First-principles data

Within HSE06+D3(BJ), InClBr2 in P1, triclinic is found to have a theoretical largest spacing between adjacent energy levels near the Fermi level of 3.928 eV and a theoretical HOMO-LUMO energy gap ΔEHL of 3.928 eV.